When Be2InO2(PO4) [No. 15] is calculated with DFT-r2SCAN, the energy above hull (E_hull) is 81 meV per atom, the atomization energy per atom is 5.51 eV/atom and the ρ_calc is 3.86 g cm⁻³.